Computed values

ScCaSi (I4/mmm, tetragonal) by r2SCAN meta-GGA => calculated E_g 0.00 eV